{"compound": "In2ZrBr6", "space_group": "I4/m", "method": "r²SCAN+rVV10", "volume of the conventional unit cell (Z = 2) [Å³]": 565.4}
{"compound": "Ca2CdZnS4", "space_group": "Pmm2", "method": "SOGGA", "volume of the conventional unit cell [Å³]": 204.7, "number of atoms in the cell": 8}
{"compound": "Ba2AgAuP2", "space_group": "P-6m2", "method": "r²SCAN+rVV10", "volume of the conventional unit cell (6 atoms) [Å³]": 153.2}
{"compound": "Rb3ICl2F6", "space_group": "C2/m", "method": "DFT (r2SCAN)", "cell volume (24 atoms) [Å³]": 644.0}
{"compound": "PdAu2Ga3", "space_group": "P-3m1", "method": "DFT (r2SCAN)", "volume of the unit cell [Å³]": 99.54, "number of formula units Z": 1, "volume per atom [Å³]": 16.59}
{"compound": "BaF2", "space_group": "P-62m", "method": "PET-MAD-S 1.6 (machine-learned potential)", "volume of the conventional unit cell [Å³]": 160.2, "number of atoms in the cell": 9}
{"compound": "Ga2InNSb2", "space_group": "Imm2", "method": "PET-MAD-S 1.6 (machine-learned potential)", "volume of the conventional unit cell (12 atoms) [Å³]": 281.7}
{"compound": "sodium lanthanum titanate", "space_group": "P4/mmm", "method": "MACE-MPA-0 (machine-learned potential)", "unit-cell volume (Z = 1) [Å³]": 119.6}
{"compound": "Li2TiBr6", "space_group": "P-31m", "method": "r²SCAN+rVV10", "unit cell volume [Å³]": 226.5, "number of atoms in the cell": 9}
{"compound": "PdB2S4O16", "space_group": "P-1", "method": "r²SCAN+rVV10", "unit cell volume (23 atoms) [Å³]": 280.6}
{"compound": "Ag8MgAl7O16", "space_group": "P-3m1", "method": "r²SCANh", "unit cell volume (32 atoms) [Å³]": 353.0, "volume per atom [Å³]": 11.03}
{"compound": "Sn3SSe5", "space_group": "P3m1", "method": "r²SCAN+rVV10", "volume of the conventional unit cell [Å³]": 232.6, "number of atoms in the cell": 9}